r2SCAN meta-GGA predicts that Ba6V2O11 in Pm has a unit cell volume of 318.6 Å³, a number of atoms in the cell of 19 and a volume per atom of 16.77 Å³.
DFT (PBEsol) gives sulvanite-type copper tantalum selenide in P-43m a volume of the conventional unit cell of 175.1 Å³ and a number of atoms in the cell of 8.
B3PW91 predicts that KTlSr2Br6 in R3 has a cell volume (hexagonal axes, Z = 3) of 1208 Å³.
revPBE predicts that K2AgTaS4 in Fddd has a cell volume (64 atoms) of 1996 Å³.
SCAN+rVV10 predicts that AlSiP in P3m1 has a volume of the unit cell (Z = 2) of 121.8 Å³.
rVV10 gives C4H4Cl2 in P-1 a unit cell volume (20 atoms) of 258.2 Å³.
PET-MAD-S 1.6 (machine-learned potential) predicts that Pd4SiP in I41/amd has a unit cell volume of 366.9 Å³, a number of atoms in the cell of 24 and a volume per atom of 15.29 Å³.
r2SCAN meta-GGA predicts that GeHf2O6 in C222 has a unit cell volume of 390.0 Å³ and a number of formula units Z of 2.
r2SCAN meta-GGA predicts that gold monosulfide (AuS) in C2/m has a volume of the unit cell (8 atoms) of 184.3 Å³.
r2SCAN+U gives Fe2GeO5 in C2/c a volume of the conventional unit cell (Z = 4) of 322.9 Å³ and a volume per atom of 10.09 Å³.
DFT (PBEsol) predicts that Y2HfGa2 in P4/mbm has a unit cell volume (10 atoms) of 225.0 Å³.
r2SCAN meta-GGA gives Pt12AgZn3 in P4/mmm a volume of the conventional unit cell of 239.8 Å³, a number of formula units Z of 1 and a volume per atom of 14.99 Å³.
DFT (PBEsol) predicts that Ni6PdCo in P4/mmm has a cell volume V of 87.75 Å³ and a number of atoms in the cell of 8.
r2SCAN+rVV10 gives C8H24O4P2S in P42/nmc a cell volume V (78 atoms) of 636.5 Å³.
PET-OMat-S (machine-learned potential) predicts that Hf4AuIn3 in I4/mmm has a volume of the unit cell of 335.7 Å³ and a number of formula units Z of 2.
DFT (PBE) gives YCo2As2 in I4/mmm a volume of the conventional unit cell of 159.5 Å³, a number of formula units Z of 2 and a volume per atom of 15.95 Å³.
DFT (PBE) predicts that PbSrTiZrO6 in F-43m has a conventional cell volume (40 atoms) of 535.6 Å³.
r2SCAN+rVV10 predicts that C18H34N4O10U in P-1 has a unit cell volume of 590.9 Å³ and a number of formula units Z of 1.
r2SCAN meta-GGA gives VCoGe in Pnma a conventional cell volume (12 atoms) of 155.2 Å³ and a volume per atom of 12.93 Å³.
r2SCAN+rVV10 predicts that MoCoPd3P5 in P21 has a unit cell volume (80 atoms) of 1141 Å³.
r2SCAN meta-GGA predicts that LiScPd3 in Cmmm has a volume of the unit cell (Z = 4) of 305.2 Å³.
MACE-MPA-0 (machine-learned potential) gives Ga3InSb4 in R3m a conventional cell volume (hexagonal axes) of 752.8 Å³, a number of formula units Z of 3 and a volume per atom of 31.37 Å³.
HSE06 hybrid DFT gives Na2LiCoH6 in P-3m1 a unit cell volume of 104.8 Å³, a number of formula units Z of 1 and a volume per atom of 10.48 Å³.
r2SCAN+rVV10 predicts that barium chloride iodide (BaICl) in Pnma has a unit cell volume of 411.5 Å³, a number of atoms in the cell of 12 and a volume per atom of 34.29 Å³.
BEEF-vdW predicts that NaPbMnH6 in F-43m has a volume of the conventional unit cell (36 atoms) of 402.6 Å³.
r2SCAN+D3(BJ) predicts that Ti2HfSnS8 in P-1 has a volume of the conventional unit cell (12 atoms) of 251.9 Å³.
r2SCAN meta-GGA predicts that Ti5OsSb in R3m has a unit cell volume (hexagonal axes, Z = 3) of 350.7 Å³.
r2SCAN meta-GGA gives BeCdSi2Bi4 in I-4 a cell volume V of 486.2 Å³ and a number of atoms in the cell of 16.
r2SCAN+D3 predicts that caesium tin iodide (CsSnI3) in Pnma (remark: it relaxed far from the starting structure) has a cell volume (Z = 4) of 921.4 Å³ and a volume per atom of 46.07 Å³.
GFN1-xTB (tight binding) gives Al4PAs3 in R3m a unit cell volume (hexagonal axes) of 517.5 Å³ and a number of formula units Z of 3.
DFT (PBEsol) predicts that Y3CoZn2 in P4/mmm has a unit-cell volume (6 atoms) of 123.1 Å³ and a volume per atom of 20.51 Å³.
PET-OMat-S (machine-learned potential) gives Nb4CN3 in Pm-3m a cell volume V of 89.23 Å³ and a number of formula units Z of 1.